According to rMS-RPBEl, TaMoW2 (Fm-3m, no. 225) (remark: doubtful) has a mean Fermi velocity of 8.192 10⁵ m/s. At the DFT-HSE06 level, AuSnSb2 (Cmmm) (at 2 GPa) shows a mean Fermi velocity of 10.05 10⁵ m/s. At the DFT-HSE06 level, Np (P4/nmm, no. 129) (remark: doubtful) shows a mean Fermi velocity of 3.389 10⁵ m/s. At the DFT (LDA) level, Ni2CuGa (P4/mmm) (remark: doubtful) shows a mean Fermi velocity of 3.898 10⁵ m/s. According to r2SCAN-L, CaGe (Cmcm, no. 63) (remark: doubtful) has a mean Fermi velocity of 3.770 10⁵ m/s. At the DFT-r2SCAN level, VIr2Ga (Fm-3m, no. 225) shows a mean Fermi velocity of 1.546 10⁵ m/s, a spin polarisation near the Fermi level of 93.16 % and a largest spin moment on one atom of 1.654 μB. According to DFT-HSE06, HgHf2Ti (P4/mmm) (on the lattice of MgHf2Ti) has a mean Fermi velocity of 2.117 10⁵ m/s. At the DFT (LDA) level, L12 CrPt3 (-0.75% biaxial strain in the (001) plane) (remark: doubtful) shows a mean Fermi velocity of 3.054 10⁵ m/s. At the DFT-HSE06 level, Cu2AgSb (P4/mmm, no. 123) (remark: doubtful) shows a mean Fermi velocity of 11.52 10⁵ m/s. At the r2SCAN+SOC level, Nb3In (P4/mmm, no. 123) (remark: doubtful) shows a mean Fermi velocity of 3.207 10⁵ m/s. According to DFT (LDA), Mn2AlGe (I4mm, no. 107) (+2% uniaxial strain along [110]) has a mean Fermi velocity of 2.020 10⁵ m/s, an energy relative to the unstrained cell of 4.155 meV/atom and a uniaxial stress, positive in tension of 5.260 GPa. At the LAK level, L12 YPt3 (Pm-3m) (remark: doubtful) shows a mean Fermi velocity of 4.180 10⁵ m/s.